DFT results

[r2SCAN] triclinic sodium orthoplumbate (space group P-1, No. 2): elastic constant (C11) = 84.6 GPa, elastic constant (C12) = 30.3 GPa, elastic constant (C13) = 34.0 GPa, elastic constant (C22) = 85.9 GPa, elastic constant (C23) = 33.0 GPa, elastic constant (C33) = 83.6 GPa
[r2SCAN] triclinic PdAg4F7 (space group P1, No. 1): elastic constant (C24) = 1.0 GPa, elastic constant (C25) = 0.9 GPa, elastic constant (C26) = 10.2 GPa, elastic constant (C34) = 2.1 GPa, elastic constant (C35) = 4.9 GPa, elastic constant (C36) = 0.5 GPa
[r2SCAN] cubic Ga4Pd4Ba3 (space group I-43m, No. 217): elastic constant (C11) = 97.1 GPa, elastic constant (C12) = 51.8 GPa, elastic constant (C44) = 23.5 GPa
[r2SCAN+rVV10] TlCeSe2 (space group R-3m): elastic constant (C11) = 73.0 GPa, elastic constant (C12) = 23.1 GPa, elastic constant (C13) = 30.0 GPa, elastic constant (C33) = 61.5 GPa, elastic constant (C44) = 26.6 GPa, elastic constant (C14) = 11.3 GPa
[r2SCAN] rhombohedral Ca3Si9B36C (space group R3m, No. 160): elastic constant (C11) = 406 GPa, elastic constant (C12) = 61.4 GPa, elastic constant (C13) = 51.7 GPa, elastic constant (C33) = 373 GPa, elastic constant (C44) = 137 GPa, elastic constant (C14) = -17.7 GPa
[r2SCAN] orthorhombic NiMnAs2 (space group Pmn21, No. 31): elastic constant (C11) = 138 GPa, elastic constant (C12) = 69.5 GPa, elastic constant (C22) = 168 GPa, elastic constant (C23) = 77.8 GPa
[r2SCAN+U] Cr3Ti3Nb2O16 (space group P1): elastic constant (C45) = 1.4 GPa, elastic constant (C46) = 1.6 GPa, elastic constant (C56) = 1.0 GPa
[r2SCAN] orthorhombic In4IrCa (space group Pmma, No. 51): elastic constant (C44) = 46.8 GPa, elastic constant (C55) = 43.2 GPa, elastic constant (C66) = 47.9 GPa